## MgThO3 (Pnma, no. 62)
r2SCAN meta-GGA results
volume of the unit cell (Z = 4): 246.0 Å³